Computed values

MoTaCr2C4 [P2/m] by r²SCAN => longitudinal sound velocity vl (polycrystalline) 7.643 km s⁻¹, speed of sound (shear waves, polycrystal) 4.563 km s⁻¹, θD^el 699.4 K